Computed values

Compound	Space group	Method	Remark	Ratio of bulk modulus to shear modulus	Longitudinal acoustic velocity [km/s]	Transverse wave speed c_T [km/s]	Average sound velocity [km/s]	T_D [K]	Minimum phonon thermal conductivity [W m-1 K-1]
Fe2Ca2O5	Pbam, #55	r²SCAN+U	-	2.65	6.78	3.40	3.81	497	1.4
NiCoV2Nb2	Amm2, #38	r2SCAN meta-GGA	metallic, and in good metals electrons carry most of the heat	2.57	6.06	3.07	3.44	427	1.2